First-principles data

We ran r2SCAN+U on CrV3O8 in Cm and found that its electron band mass is 2.40 m₀.

When a S vacancy (V_S) in Ba2TiS4 in P21/m (site 4f at -0.01 0.01 0.72, in the growth that favours it most) is calculated with r2SCAN+rVV10 with HSE06 band edges (remark: further charges may be stable), the formation energy at the VBM for charge state +2 is -1.26 eV, the formation energy at the VBM for charge state +1 is 0.27 eV and the formation energy at the VBM for charge state 0 is 2.76 eV.

We ran r2SCAN meta-GGA on Nd3CuGeS7 in P63 (at 600 K) and found that its phonon frequency below which 50% of the heat is carried is 39 cm^-1 and its phonon frequency below which 90% of the heat is carried is 75 cm^-1.

When KInO2 in P63/mmc is calculated with r2SCAN+D3(BJ)-ATM, the electron band mass is 0.33 m₀.